Calculations on trigonal tantalum hemicarbide [#162] with SG4 yield a cell volume V of 122.5 Å³, a number of atoms in the cell of 9 and a volume per atom of 13.61 Å³.
Calculations on orthorhombic GaAl₂ [#63] with DFT-r2SCAN yield a cell volume V of 194.7 Å³, a number of atoms in the cell of 12 and a volume per atom of 16.23 Å³.
With DFT-r2SCAN, we obtain for tetragonal BaMnBiSb [#139] a cell volume V (16 atoms) of 515.4 Å³.
With PW91, we obtain for WNb3O8 [Pmmm] a cell volume V of 141.8 Å³ and a number of atoms in the cell of 12.
Calculations on rhombohedral Ga₅P₂AsSb₂ [#160] with DFT-PBEsol yield a cell volume V (hexagonal axes, 30 atoms) of 716.7 Å³ and a volume per atom of 23.89 Å³.
Calculations on tetragonal Sr₂HfRuO₆ [#87] with MACE-MPA-0 (machine-learned potential) yield a cell volume V (20 atoms) of 265.4 Å³.
Calculations on tetragonal niobium nitride [#109] with DFT (LDA) yield a cell volume V of 83.11 Å³ and a number of formula units Z of 4.
With DFT-PBEsol, we obtain for rhombohedral Ta₂PtGa₃ [#166] a cell volume V (hexagonal axes) of 274.4 Å³ and a number of atoms in the cell of 18.
Calculations on rhombohedral magnesium nitride chloride [#160] with DFT-r2SCAN yield a cell volume V (hexagonal axes, Z = 3) of 172.2 Å³.
Calculations on orthorhombic RbCa₂TaO₅ [#71] with vdW-DF3-opt2 yield a cell volume V (Z = 2) of 263.0 Å³ and a volume per atom of 14.61 Å³.
Calculations on In [Im-3m] with PET-OMat-S (machine-learned potential) yield a cell volume V of 55.32 Å³ and a number of atoms in the cell of 2.
Calculations on tetragonal PbGa [#119] with MACE-MPA-0 (machine-learned potential) yield a cell volume V (4 atoms) of 106.7 Å³.
Calculations on rhombohedral Cd₂Pb₃S₃Se₂ [#166] with WC yield a cell volume V (hexagonal axes) of 727.5 Å³ and a number of atoms in the cell of 30.
With DFT (LDA), we obtain for tetragonal Li₂TaNbO₆ [#123] a cell volume V of 118.7 Å³, a number of atoms in the cell of 10 and a volume per atom of 11.87 Å³.
Calculations on orthorhombic Cs₂AgF₄ [#64] with HSE06+D3 yield a cell volume V of 586.9 Å³ and a number of formula units Z of 4.
Calculations on orthorhombic MgPd₅Al₆ [#65] with DFT-r2SCAN yield a cell volume V (24 atoms) of 351.8 Å³.
With PBE+D3, we obtain for orthorhombic YNiGe₃ [#65] a cell volume V (Z = 4) of 353.0 Å³ and a volume per atom of 17.65 Å³.
Calculations on tetragonal CuHgZnGaTe₄ [#82] with DFT-r2SCAN yield a cell volume V (16 atoms) of 471.7 Å³.
Calculations on orthorhombic Ti₃NbCo₁₂ [#65] with DFT-PBEsol yield a cell volume V of 354.2 Å³, a number of atoms in the cell of 32 and a volume per atom of 11.07 Å³.
With DFT-r2SCAN, we obtain for tetragonal BaAg₂SiSe₄ [#121] a cell volume V (Z = 2) of 420.5 Å³ and a volume per atom of 26.28 Å³.
Calculations on pyrite-type platinum dibismuthide with DFT-PBEsol yield a cell volume V (Z = 4) of 303.8 Å³ and a volume per atom of 25.32 Å³.
Calculations on cubic ordered Cd₀.₂₅Zn₀.₇₅S [#215] with DFT-r2SCAN yield a cell volume V (8 atoms) of 167.2 Å³.
With DFT-r2SCAN, we obtain for triclinic K₄Na₂LiAl₃Ge₂O₁₂ [#1] a cell volume V of 338.4 Å³, a number of formula units Z of 1 and a volume per atom of 14.10 Å³.
With DFT-r2SCAN, we obtain for orthorhombic Sr₂Pd₂Au₂As₂BiSb [#74] a cell volume V of 940.0 Å³ and a number of atoms in the cell of 40.
Calculations on Y3ZrO [Pm-3m] with DFT-PBEsol yield a cell volume V (Z = 1) of 108.5 Å³ and a volume per atom of 21.70 Å³.
With CHGNet 0.3.0 (machine-learned potential), we obtain for monoclinic Pb₅SnS₆ [#12] a cell volume V (24 atoms) of 644.9 Å³.
With DFT-r2SCAN, we obtain for tetragonal SmZrSb [#139] a cell volume V of 316.0 Å³ and a number of atoms in the cell of 12.
With TPSS, we obtain for cubic Cu₂NiSn [#225] a cell volume V (16 atoms) of 215.8 Å³ and a volume per atom of 13.49 Å³.
With PET-OMat-S (machine-learned potential), we obtain for CoNiW2P4 [P-3m1] a cell volume V of 107.4 Å³, a number of atoms in the cell of 8 and a volume per atom of 13.42 Å³.
With DFT-PBEsol, we obtain for ScGaAl6N8 [Pm] a cell volume V (16 atoms) of 176.3 Å³.
With DFT-r2SCAN, we obtain for tetragonal LaAgZnAl₂ [#119] a cell volume V (10 atoms) of 208.4 Å³.
Calculations on tetragonal BaScS₂F [#123] with DFT-r2SCAN yield a cell volume V of 108.2 Å³ and a number of atoms in the cell of 5.